Calculated properties

* Cs3Fe2Cl9 (P-3m1): r²SCAN+U+rVV10 electron mass (in the ab plane) 2.5 m_e, electron mass (along c) 21 m_e
* 3C-SiC, W replacing C: DFT-HSE06 zero phonon line (hole capture at charge +1) 1.36 eV, relaxation energy (hole capture at charge +1) 0.35 eV, mean phonon energy (hole capture at charge +1) 65 meV, classical barrier to nonradiative capture (hole capture at charge +1) 0.74 eV, emission peak if radiative (hole capture at charge +1) 1.01 eV, emission width at 300 K (hole capture at charge +1) 0.38 eV
* Sr3WN3 (P6_3/m): DFT-r2SCAN elastic constant (C11) 96.7 GPa, elastic constant (C12) 38.2 GPa, elastic constant (C13) 41.9 GPa, elastic constant (C33) 117 GPa, elastic constant (C44) 37.4 GPa
* NiPt2Se6 (C2/m): r²SCAN + SOC (remark: The undoped crystal's own electrons and holes change the coefficient by 10 μV/K or more up to 10²⁰ per cm³ at 300 K, up to 10²⁰ at 600 K and up to 10²¹ at 900 K, and the second set's often at heavier doping and lower temperature too. Those values, of which some even have their sign reversed, hang on the overlap, and on giving electrons and holes the same relaxation time. r2SCAN can close a real gap. HSE06 gives these bands a gap of 0.11 eV) undoped Seebeck coefficient (third, 300 K) -80 μV/K, undoped Seebeck coefficient (third, 600 K) -134 μV/K, undoped Seebeck coefficient (third, 900 K) -124 μV/K
* Cd2MnPuO6 (R-3): r²SCAN+U formation energy -2.10 eV/atom
* RuCo2Ni (P-6m2), (11-20) facet, film thickness 5.1 Å: DFT-HSE06 work function 4.22 eV
* Cu3Au-type Ni3Pt, (111) facet, outermost layer Ni3Pt, subsurface Ni3Pt: DFT-r2SCAN surface energy 1.86 J/m2
* NaPuO3 (Pnma): r²SCAN+U site moments (Pu) 2.77 μB
* C16H28N10O10Zn (P-1): r²SCAN+rVV10 mean Bader basin volume (Zn) 9.0 Å³, mean Bader basin volume (C) 9.0 Å³, mean Bader basin volume (O) 17.7 Å³, mean Bader basin volume (N) 12.3 Å³, mean Bader basin volume (H) 4.1 Å³
* PtSe (P4_2/mmc), temperature: 300: Boltzmann equation in the hybrid HSE06 mean lattice thermal conductivity at 300 K by the Boltzmann equation in HSE06 48.26 W/(m K), lattice thermal conductivity in its worst direction at 300 K by the Boltzmann equation in HSE06 43.71 W/(m K), ratio of the best direction's lattice thermal conductivity to the worst's at 300 K by the Boltzmann equation in HSE06 1.16, mean width of the phonons, as a share of their frequency, at 300 K by the Boltzmann equation in HSE06 0.28 %, share of the lattice thermal conductivity that is tunnelling between modes at 300 K by the Boltzmann equation in HSE06 0.09 %
* La2Rh2Zn (C2/c), (001) facet, film thickness 7.7 Å: PET-OMAD-S (machine-learned potential) surface energy 1.34 J/m2
* Ca2AuO2I (R-3m), +1.5% isotropic strain within the (10-10) plane: DFT-r2SCAN volume 22.0 Å³/atom
* LiAlGeS4 (I-4): DFT-r2SCAN formation energy -1.00 eV/atom
* Ag2Cu2TiS4 (I-42m): DFT-r2SCAN isochoric specific heat at 298 K 0.394 J/(g K)
* Hf5N4 (R-3m), 1s core orbital of nitrogen, reference: TiN, in space group 225: DFT-r2SCAN binding energy from the Fermi level 397.71 eV, binding energy shift 0.54 eV, initial state part of the shift 0.43 eV, screening part of the shift 0.11 eV
* Co2AlSi (Fm-3m): PBEsol+DMFT largest lasting moment of a d shell in the paramagnet 0.300 μB, largest instantaneous moment of a d shell 1.322 μB
* Mn2TaGa (P4/mmm): DFT-r2SCAN mean Bader charge (Mn) -0.07 e, mean Bader charge (Ta) 0.58 e, mean Bader charge (Ga) -0.45 e
* beta-Mg3As2 (P-3m1): derived from diffusion Monte Carlo on cohesion (with LDA's fixed nodes) and from the RPA on formation and cohesion (on r²SCAN's orbitals) shortfall of the RPA's cohesive energy 0.12 eV per atom
* C4H4I2HgN2 (C2/c), with the lattice vectors of C4H4Br2HgN2: MS-PBEl calculated band gap 1.23 eV
* Gd2SiO5 (C2/c): DFT-r2SCAN electron density of states mass 20 m_e, effective density of conduction states at 300 K 2.3e+21 per cm³, distance to the next conduction band of its spin 0.00 eV, hole mass 4.6 m_e, hole density of states mass 7.5 m_e, effective density of valence states at 300 K 5.1e+20 per cm³
* Tl2NdTbSe4 (P2/m): r²SCAN+rVV10 electron density of states mass 1.2 m_e, effective density of conduction states at 300 K 3.4e+19 per cm³, distance to the next conduction band 0.10 eV, hole mass 0.28 m_e, hole density of states mass 0.29 m_e, effective density of valence states at 300 K 4e+18 per cm³
* K2ThCl6 (P21/c): r²SCAN+rVV10 mean Bader basin volume (K) 21.4 Å³, mean Bader basin volume (Th) 19.8 Å³, mean Bader basin volume (Cl) 35.8 Å³
* half-Heusler YPtSb, Te replacing Sb: DFT-HSE06 (remark: further charges may be stable) transition level above valence band (+1/0) 0.79 eV, transition level below conduction band (+1/0) 0.00 eV
* FePtAl2 (P4/mmm): DFT-r2SCAN formation energy -0.64 eV/atom